DFT results

When the Fe-Ni-Be compound Fe2NiBe3 (space group P63/mmc, no. 194) is calculated with DFT-r2SCAN, the total magnetic moment is 5.31 μB/formula unit.
When thorium tungsten beryllium boride (ThWBeB3) (space group Pbam, no. 55) is calculated with DFT-HSE06, the total magnetic moment is 0.00 μB/formula unit.
When calcium manganese oxide (Ca5Mn4O10) (space group P-1, no. 2) is calculated with r2SCAN+U (remark: the magnetic order is undecided), the total magnetic moment is 2.00 μB/formula unit.
When YbCuAs (space group P-62m) is calculated with DFT-r2SCAN, the total magnetic moment is 0.00 μB/formula unit.
We ran r2SCAN+rVV10 on rubidium tetrathiotungstate (space group Pnma, no. 62) and found that its total magnetic moment is 0.00 μB/formula unit.
We ran DFT-PBEsol on the Ru-Pd-Co compound RuPdCo (space group P3m1, no. 156) (remark: another spin order may be lower) and found that its total magnetic moment is 1.92 μB/formula unit.
We ran rev-vdW-DF2 on iron monoarsenide (space group I41md, no. 109) (remark: another spin order may be lower) and found that its total magnetic moment is 1.34 μB/formula unit.
We ran optB86b-vdW on AcInTeSe (space group I-4m2, no. 119) and found that its total magnetic moment is 0.00 μB/formula unit.
When strontium copper silver phosphide (Sr17Cu18AgP18) (space group C2, no. 5) is calculated with DFT-HSE06, the total magnetic moment is 0.00 μB/formula unit.
When InAsO3 (space group R3m, no. 160) is calculated with HSE06+D3, the total magnetic moment is 0.00 μB/formula unit.
We ran r2SCAN+rVV10 on calcium plutonium bromide (CaPu2Br6) (space group C2/m, no. 12) and found that its total magnetic moment is 12.00 μB/formula unit.
When HfSiAs (space group P4/nmm) is calculated with r2SCAN+rVV10, the total magnetic moment is 0.00 μB/formula unit.